Calculated properties

Ti2RuPt5 in Pbam was studied in DFT-r2SCAN, where its Im ε_inter at ħω = 0.5 eV equals 32, its Im ε_inter at ħω = 0.75 eV equals 34, its Im ε_inter at ħω = 1 eV equals 42, its Im ε_inter at ħω = 1.25 eV equals 35, its Im ε_inter at ħω = 1.5 eV equals 33 and its Im ε_inter at ħω = 2 eV equals 39.

Sb on a lattice site neighboring C on a lattice site in Ge was studied in DFT-HSE06, where its total magnetization for charge state q = +1 equals 0 μ_B.